At the DFT (PBE) level, ScCo3B2 (space group P6/mmm, #191) shows a conventional cell volume of 61.44 Å³ and a number of atoms in the cell of 6.